Simulation summary

Task: estimate the r2SCAN result for Ba3(AsO4)2 (R-3m).
Answer: electron effective mass 0.44 m_e

Task: estimate the HSE06 result for InSbS (Pnma).
Answer: theoretical band gap 1.7 eV

Task: estimate the r²SCAN shifted to the HSE06 gap result for Ba2NdAlO5 (P21) (remark: 4f levels left out).
Answer: direct absorption onset at α = 1 μm⁻¹ 5.57 eV, theoretical optical absorption onset relative to E_g 0.25 eV, direct absorption onset at α = 10 μm⁻¹ 6.01 eV, direct contribution to the absorption coefficient at 589 nm 0.00 per μm and ideal solar conversion efficiency of a 0.5 micron thick PV cell without phonon-assisted absorption 0.0 %

Q: What does r²SCAN+rVV10 give for glassy Si–N–H (67 at.% Si, 10 at.% N and 23 at.% H, 2.330 g/cm3) (remark: a learned potential made the glass)?
A: The system pressure is 4.2 GPa.